Simulation summary

Within PET-OMat-S+D3(BJ) (machine-learned potential), Ga2AlN3 (P63mc) is found to have a conventional cell volume (Z = 2) of 133.6 Å³.
Within hybrid DFT (HSE06), WMo2Cr (Imm2) is found to have a cell volume V of 116.2 Å³ and a number of formula units Z of 2.
Within revPBE+D3, ZrSiS (P4/nmm) is found to have a unit cell volume (Z = 2) of 97.50 Å³.
Within DFT (r2SCAN), cubic BaZrO3 is found to have a conventional cell volume (Z = 1) of 74.40 Å³.
Within DFT-PBEsol, MgPb3Sn2Te6 (C2/m) is found to have a unit-cell volume (Z = 2) of 753.9 Å³.
Within DFT (r2SCAN), MgGa2SiN4 (Pmn21) is found to have a volume of the conventional unit cell (Z = 2) of 175.5 Å³.
Mn4FeGa5 (P4/mmm) was studied in DFT (r2SCAN), where its unit cell volume equals 138.5 Å³ and its number of atoms in the cell equals 10.
Ga3PSb2 (Imm2) was studied in DFT-PBEsol, where its unit-cell volume equals 304.9 Å³ and its number of atoms in the cell equals 12.